Computed values

compound, symmetry, method, remark, result
MgNiO2, R-3m, rigid-ion Morse (force field), -, unit cell volume (hexagonal axes) 112.3 Å³; number of formula units Z 3; volume per atom 9.357 Å³
Ba2Sr2CuAgSb2, P-4m2, r²SCAN, -, conventional cell volume 266.2 Å³; number of formula units Z 1
LaRuIrP2, I-4m2, HISS, -, unit cell volume (10 atoms) 175.6 Å³
NbRuCu4, F-43m, MS-B86bl, -, conventional cell volume (Z = 4) 301.1 Å³
Pt4As7N, R3, PBEsol, -, "unit-cell volume (hexagonal axes, Z = 3) 608.7 Å³"
NaLaCd2O4, C2/c, r²SCAN, -, unit-cell volume (Z = 4) 454.4 Å³
LuPd2, I4/mmm, PET-OMat-S (machine-learned potential), -, unit cell volume (6 atoms) 110.5 Å³
GdNbO3, Pca21, r²SCAN, -, unit-cell volume (20 atoms) 262.2 Å³
Ba8Zr3TiSe2S14, Cmmm, vdW-DF3-opt2, -, cell volume V 1516 Å³; number of atoms in the cell 56
LaLu2YO6, Pm, PBEsol, -, volume of the unit cell (10 atoms) 136.0 Å³
TiNbN2, I41/amd, LDA, -, cell volume 155.8 Å³; number of atoms in the cell 16; volume per atom 9.738 Å³
Cr2PtB2, Immm, PBEsol, not the ground state; doubtful, volume of the conventional unit cell 99.34 Å³; number of formula units Z 2; volume per atom 9.934 Å³
Pb2ZnTe3, I4/mmm, r²SCAN, -, unit cell volume (12 atoms) 380.5 Å³; volume per atom 31.71 Å³
TaTiMo3, I4mm, HSE06, -, unit cell volume (Z = 2) 159.3 Å³
arsenopyrite-type RuSbTe, P21/c, r²SCAN+rVV10, -, unit cell volume 264.6 Å³; number of formula units Z 4; volume per atom 22.05 Å³
YTaCo, P4/nmm, r²SCAN, -, unit cell volume (Z = 2) 118.9 Å³
YNiSb, F-43m, PBEsol, -, unit cell volume 246.6 Å³; number of atoms in the cell 12
ZrGe2, P6222, PBEsol, -, unit cell volume (Z = 3) 158.5 Å³
La3URu4, I-43m, PBE, -, conventional cell volume (Z = 2) 354.4 Å³; volume per atom 22.15 Å³
Cd7SeTe6, R3m, PBEsol, -, "volume of the conventional unit cell (hexagonal axes, 42 atoms) 1398 Å³"
Na2Ta2CSb2, I4/mmm, r²SCAN, -, cell volume V (14 atoms) 298.1 Å³
CsErMgTe3, Cmcm, r²SCAN, -, unit cell volume (Z = 4) 909.1 Å³
LaYO2, R-3m, r²SCAN, -, "unit cell volume (hexagonal axes, Z = 3) 250.7 Å³"
Nb2CoCuSn2, P3m1, PET-OMat-S (machine-learned potential), -, unit-cell volume (6 atoms) 103.4 Å³